{"compound": "hexagonal YMnO3", "space_group": "P63cm", "method": "r2SCAN+U and HSE06", "static k value": 18.0, "lab value": "static permittivity 20 (298 K, at 20 MHz)"}
{"compound": "CaYAl3O7", "space_group": "Cmm2", "method": "DFT (r2SCAN)", "remark": "has imaginary modes", "static k value": 11.7}